[DFT-r2SCAN] Nb₃W₅ (R3̄m): density = 15.05 g/cm³, energy above competing phases = -2 meV/atom, cohesive energy = 7.45 eV/atom, states at Fermi level = 0.46 per eV per atom
[r2SCAN+U] Mg₃Ni₃Fe₂O₉ (P31m): density = 5.07 g/cm³, energy above competing phases = 60 meV/atom
[r2SCAN+U+rVV10] SnMo₂O₆ (Cmmm): density = 6.43 g/cm³, energy above competing phases = 14 meV/atom, states at Fermi level = 0.06 per eV per atom
[r2SCAN+rVV10] Bi3InSe6 (Pm): density = 7.17 g/cm³, energy above competing phases = 8 meV/atom, cohesive energy = 3.14 eV/atom
[DFT-r2SCAN] LaPdPtGa₂ (P4/nmm): density = 9.84 g/cm³
[DFT-r2SCAN] amorphous Pd40Cu30P20Ni10 (remark: a learned potential made the glass): density = 9.11 g/cm³
[DFT-r2SCAN] Sr₇Mn₄O₁₃ (P2₁/c): density = 5.16 g/cm³, energy above competing phases = 19 meV/atom, cohesive energy = 5.32 eV/atom
[r2SCAN+rVV10] amorphous Zn72Si28 oxide (remark: a learned potential made the glass): density = 4.440 g/cm³, Young's modulus = 82.184 GPa, mean coordination of the cations = 4.163, mean bond length = 1.892 Å, formation energy = -2.071 eV/atom
[r2SCAN+D4] Te₆S₃O₂₀ (Pm): density = 4.54 g/cm³, energy above competing phases = 31 meV/atom
[DFT-r2SCAN] TiIn₂ (I4₁/amd): density = 7.60 g/cm³, energy above competing phases = 86 meV/atom, cohesive energy = 3.33 eV/atom, states at Fermi level = 0.38 per eV per atom
[DFT-r2SCAN] YCu₂Sn₂ (P4/nmm): density = 7.42 g/cm³, energy above competing phases = 48 meV/atom, cohesive energy = 4.04 eV/atom, states at Fermi level = 0.30 per eV per atom
[DFT-r2SCAN] Lu₂S₃ (Ia3̄): density = 6.20 g/cm³, energy above competing phases = 8 meV/atom, cohesive energy = 5.82 eV/atom; vs measured: Lu2S3 (rhombohedral, R-3c): density = 6.26 g/cm³ (298 K)